We ran r2SCAN+rVV10 on the lead zirconate (100)/copper gallium telluride (110) interface and found that its interfacial work of separation is 0.63 J/m², its shortest nearest-neighbor distance across the interface is 1.88 Å and its interface dipole Δ is -0.80 eV.
We ran HSE06 hybrid DFT on Rb3RuO5 (P3121) and found that its magnitude of the largest Ru magnetic moment within atomic spheres is 0.45 Bohr magnetons and its magnitude of the largest O magnetic moment within atomic spheres is 0.11 Bohr magnetons.
We ran r2SCAN meta-GGA on trigonal O9Sr3TiV2 (P-3m1) and found that its calculated density is 5.35 g/cm³, its energy relative to competing phases is 1 meV/atom, its cohesion energy is 6.17 eV atom⁻¹ and its electronic DOS g(EF) is 0.15 per eV per atom.
We ran r2SCAN+U+rVV10 on triclinic H10NiO16P4 (P-1) and found that its total magnetic moment per atom is 0.06 μB per atom.
We ran DFT (PBEsol) on tetragonal GaNi6Ti (P4/mmm) and found that its shear modulus G is 93 GPa and its Young modulus is 244 GPa.
We ran r2SCAN+U on tetragonal CrO6Sr2Zr (I4/m) and found that its shear modulus G is 98.4 GPa, its Young modulus is 248 GPa, its Poisson's ratio (μ) is 0.26, its calculated density is 5.51 g/cm³, its modulus of hydrostatic compression is 173 GPa and its universal elastic anisotropy (AU) is 0.11.
When the InGaSb (In fraction 0.125)/In0.4375Ga0.5625As0.25Sb0.75 heterojunction on InAs(001) is calculated with HSE06 with spin–orbit coupling, the CBO (In0.4375Ga0.5625As0.25Sb0.75 relative to In0.125Ga0.875Sb) is -0.280 eV, the VBO (In0.125Ga0.875Sb relative to In0.4375Ga0.5625As0.25Sb0.75) is 0.074 eV, the calculated Eg(In0.125Ga0.875Sb) is 0.468 eV and the calculated Eg(In0.4375Ga0.5625As0.25Sb0.75) is 0.262 eV.
We ran r2SCAN+rVV10 on KAuTe (Pmma) and found that its average electron effective mass is 0.50 m_0.
When trigonal BeCaO2 (P3121) is calculated with r2SCAN meta-GGA, the formation energy per atom is -3.06 eV atom⁻¹.
When tetragonal BPdRh2Sc (P4/mmm) is calculated with r2SCAN meta-GGA, the B quadrupolar coupling magnitude is 0.364 MHz and the highest B NQR frequency is 0.182 MHz.
When monoclinic Ge2O6Ti (C2/c) is calculated with r2SCAN meta-GGA, the high-frequency dielectric constant is 3.71, the lattice contribution to the static dielectric constant is 6.91, the n is 1.93, the linear birefringence is 0.096, the sub-bandgap reflectance is 0.100 and the high-frequency polarizability α∞ is 13.1 Å³ per formula unit.
We ran r2SCAN+U shifted to the HSE06 gap on CoLuO3 perovskite (Pnma) and found that its threshold energy for direct absorption of 1 per micrometer is 3.36 eV, its calculated optical absorption onset relative to Eg is 0.14 eV, its threshold energy for direct absorption of 10 per micrometer is 3.57 eV, its coefficient of direct absorption for 589 nm light is 0.00 per μm and its η_max of an ideal 0.5 μm thick solar cell (direct transitions only) is 1.9 %.
We ran DFT-LDA on the (110) surface of Zr (Fm-3m) (14.2 Å film) (remark: doubtful: it includes the strain energy of another functional's geometry) and found that its surface energy is 1.89 J/m². Experiment gives Zr (α (hcp), P63/mmc) a mean surface energy of 1.9 J/m².
We ran r2SCAN meta-GGA on tetragonal AgSc2Zn2 (P4/mbm) and found that its average volume of scandium atoms by Bader partitioning is 12.2 Å^3, its average volume of silver atoms by Bader partitioning is 25.6 Å^3 and its average volume of zinc atoms by Bader partitioning is 21.3 Å^3.
When Te vacancy in Bi4Te3S3 (R3m) (site 3a at 0 0 0.19, in the growth that favours it most) is calculated with r2SCAN+rVV10 with HSE06 band edges (remark: further charges may be stable), the midgap formation energy is 0.47 eV.
We ran r2SCAN with HSE06 band edges on the Ag interstitial in tetragonal O2Zr (P42/nmc) (in the growth regime where the defect forms most readily) (remark: further charges may be stable) and found that its midgap formation energy is 4.90 eV.